According to r2SCAN, rhombohedral AlNb₃(PO₄)₆ in R3 (remark: signs depend on the cell's orientation) has a Pockels coefficient (r33) of 2.06 pm/V, a Pockels coefficient (r11) of 1.26 pm/V, a Pockels coefficient (r22) of -0.74 pm/V, a Pockels coefficient (r13) of -0.67 pm/V, a Pockels coefficient (r51) of -0.22 pm/V and a Pockels coefficient (r41) of -0.21 pm/V.
At the r2SCAN level, orthorhombic RbSb(SO₄)F₂ in Pna2₁ (remark: signs depend on the cell's orientation) shows a Pockels coefficient (r42) of 3.45 pm/V, a Pockels coefficient (r33) of 2.12 pm/V, a Pockels coefficient (r23) of 1.15 pm/V, a Pockels coefficient (r51) of 1.00 pm/V and a Pockels coefficient (r13) of 0.00 pm/V.